First-principles data

## Hg4SeTe3 in Fmm2, No. 42
DFT-PBEsol results
volume of the unit cell: 1061 Å³
number of formula units Z: 4

## In2Ti5N4 in P-3m1
DFT-r2SCAN results
volume of the unit cell: 136.7 Å³
number of atoms in the cell: 11

## B2 thallium bromide
vdW-DF-cx results
volume of the unit cell: 60.72 Å³
number of atoms in the cell: 2

## TiS2 in P-3m1
DFT-r2SCAN results
volume of the unit cell: 60.57 Å³
number of atoms in the cell: 3

## AgGaNb2S5 in Pm
r²SCAN+rVV10 results
volume of the unit cell (18 atoms): 343.6 Å³
volume per atom: 19.09 Å³

## PuSb (plutonium monoantimonide) in P4/mmm, No. 123
PET-OMat-S (machine-learned potential) results
volume of the unit cell: 52.23 Å³
number of atoms in the cell: 2

## Mg2Cd2Sn2Se5S in Cm, No. 8
DFT-PBEsol results
volume of the unit cell: 543.4 Å³
number of formula units Z: 2

## ZnIn2SnP4 in Amm2
DFT-HSE06 results
volume of the unit cell: 387.4 Å³
number of atoms in the cell: 16

## LaZnGe in P6/mmm, No. 191
DFT-r2SCAN results
volume of the unit cell: 139.9 Å³
number of formula units Z: 2

## K14Ba2O9 in P-3, No. 147
DFT-r2SCAN results
volume of the unit cell (25 atoms): 578.2 Å³

## Ba3CaIr2O8 in P-3m1, No. 164
DFT-r2SCAN results
volume of the unit cell: 232.8 Å³
number of atoms in the cell: 14
volume per atom: 16.63 Å³

## InGaAl4P6 in P3m1, No. 156
DFT-r2SCAN results
volume of the unit cell (12 atoms): 256.5 Å³

## C (carbon) in R-3m, No. 166
r²SCAN+rVV10 results
volume of the unit cell (hexagonal axes, 12 atoms): 107.6 Å³

## Pb2SSe in Pmn21, No. 31
PET-OMAD-S (machine-learned potential) results
remark: doubtful
volume of the unit cell: 216.8 Å³
number of atoms in the cell: 8
volume per atom: 27.10 Å³

## MnRu2NiAl4 in Cmmm
DFT-PBEsol results
volume of the unit cell (Z = 4): 408.6 Å³
volume per atom: 12.77 Å³

## TaNb6 in I4/mmm, No. 139
DFT-r2SCAN results
volume of the unit cell: 252.0 Å³
number of atoms in the cell: 14